Calculated properties

DFT (r2SCAN) run on MgPt5Al2 [I4/mmm, tetragonal] finished: energy above the convex hull = 5 meV per atom, cohesive energy = 5.58 eV/atom, electronic DOS g(EF) = 0.27 per eV per atom, unrenormalised electronic heat capacity coefficient = 5.12 mJ/(mol K²), calculated density = 14.76 g cm⁻³, ΔEf with SOC = -0.885 eV/atom
DFT (r2SCAN) run on Nd2Ni12P7 [P-6, hexagonal] finished: energy above the convex hull = 24 meV per atom, electronic DOS g(EF) = 0.45 per eV per atom, unrenormalised electronic heat capacity coefficient = 22.1 mJ/(mol K²), calculated density = 7.61 g cm⁻³
DFT (r2SCAN) run on Sr3Pd4Zn2 [C2/m, monoclinic] finished: energy above the convex hull = 48 meV per atom, cohesive energy = 3.33 eV/atom, electronic DOS g(EF) = 0.33 per eV per atom, unrenormalised electronic heat capacity coefficient = 7.11 mJ/(mol K²), calculated density = 6.64 g cm⁻³
DFT (r2SCAN) run on ZrPd3In2 [P-3m1, trigonal] finished: energy above the convex hull = 22 meV per atom, cohesive energy = 4.48 eV/atom, electronic DOS g(EF) = 0.51 per eV per atom, unrenormalised electronic heat capacity coefficient = 7.26 mJ/(mol K²), calculated density = 10 g cm⁻³
DFT (r2SCAN) run on Ca2Ir2Zn [C2/c, monoclinic] finished: energy above the convex hull = 68 meV per atom, cohesive energy = 4.43 eV/atom, electronic DOS g(EF) = 0.47 per eV per atom, unrenormalised electronic heat capacity coefficient = 5.60 mJ/(mol K²), calculated density = 8.55 g cm⁻³, ΔEf with SOC = -0.441 eV/atom
DFT (r2SCAN) run on CaY2Au [Cmcm, orthorhombic] finished: energy above the convex hull = 87 meV per atom, cohesive energy = 3.88 eV/atom, electronic DOS g(EF) = 0.79 per eV per atom, unrenormalised electronic heat capacity coefficient = 7.40 mJ/(mol K²), calculated density = 5.73 g cm⁻³, ΔEf with SOC = -0.468 eV/atom
DFT (r2SCAN) run on BaRhZn2In [P4/mmm, tetragonal] finished: energy above the convex hull = 73 meV per atom, cohesive energy = 2.98 eV/atom, electronic DOS g(EF) = 0.48 per eV per atom, unrenormalised electronic heat capacity coefficient = 5.65 mJ/(mol K²), calculated density = 6.54 g cm⁻³
DFT (r2SCAN) run on Sc4Mg3Ag2 [C2/m, monoclinic] finished: energy above the convex hull = 98 meV per atom, cohesive energy = 3.04 eV/atom, electronic DOS g(EF) = 0.69 per eV per atom, unrenormalised electronic heat capacity coefficient = 14.67 mJ/(mol K²), calculated density = 3.96 g cm⁻³
DFT (r2SCAN) run on TiZn16 [Cmcm, orthorhombic] finished: energy above the convex hull = 0.0 meV per atom, cohesive energy = 1.73 eV/atom, electronic DOS g(EF) = 0.24 per eV per atom, unrenormalised electronic heat capacity coefficient = 9.7 mJ/(mol K²), calculated density = 7.40 g cm⁻³ [measured: density = 6.99 g/cm³ (X-ray density, X-ray diffraction)]
DFT (r2SCAN) run on La2Ir4InSi3 [P-4m2] finished: energy above the convex hull = 75 meV per atom, cohesive energy = 6.22 eV/atom, electronic DOS g(EF) = 0.55 per eV per atom, unrenormalised electronic heat capacity coefficient = 13.0 mJ/(mol K²), calculated density = 11.16 g cm⁻³, ΔEf with SOC = -0.934 eV/atom
r2SCAN+rVV10 run on TmTe2 [P4/nmm, tetragonal] (remark: 4f levels left out) finished: energy above the convex hull = 74 meV per atom, electronic DOS g(EF) = 0.15 per eV per atom, unrenormalised electronic heat capacity coefficient = 1.08 mJ/(mol K²), calculated density = 8.39 g cm⁻³, ΔEf with SOC = -1.273 eV/atom
DFT (r2SCAN) run on BaZn2In [R3m] finished: energy above the convex hull = 120 meV per atom, cohesive energy = 2.14 eV/atom, electronic DOS g(EF) = 0.67 per eV per atom, unrenormalised electronic heat capacity coefficient = 6.28 mJ/(mol K²), calculated density = 5.82 g cm⁻³